Simulation summary

Task: estimate the MACE-MPA-0 (machine-learned potential) result for strontium aluminum zirconium oxide (SrAl$_2$ZrO$_6$) (space group P4/mmm).
Answer: volume of the unit cell (Z = 1) 103.2 Å³ and volume per atom 10.32 Å³

Task: estimate the SOGGA result for MnCoHfSi2 (space group I-4m2).
Answer: conventional cell volume (Z = 2) 132.8 Å³

Task: estimate the DFT (PBEsol) result for tetragonal Fe₇TlN₂ (iron thallium nitride) (space group #123).
Answer: cell volume V 107.9 Å³, number of atoms in the cell 10 and volume per atom 10.79 Å³

Q: What does r2SCAN meta-GGA give for MnCo2 (space group C2/m)?
A: The unit cell volume (Z = 4) is 142.1 Å³.

Q: What does r2SCAN meta-GGA give for aluminum bismuth sulfide (AlBiS$_2$) (space group R$\bar{3}$m)?
A: The cell volume V (hexagonal axes, 12 atoms) is 263.7 Å³.

Task: estimate the SCAN result for cubic O$_3$Re (space group Pm$\bar{3}$m).
Answer: volume of the unit cell 52.21 Å³ and number of atoms in the cell 4

Q: What does r2SCAN meta-GGA give for copper silver aluminum sulfide (CuAg$_2$Al$_3$S$_6$) (space group C2)?
A: The cell volume V (Z = 2) is 484.8 Å³.

Q: What does HSE06 hybrid DFT give for lanthanum yttrium iron silicide (La$_2$YFe$_3$Si$_6$) (space group C2/m)?
A: The unit cell volume (24 atoms) is 412.9 Å³.